First-principles data

Ag1 Cu1 Ga1 In1 Te4 (space group I-4) by MPB, on r2SCAN with the gap of HSE06 -> smallest distance between the centers of two waveguides for 1550 nm light 1146 nm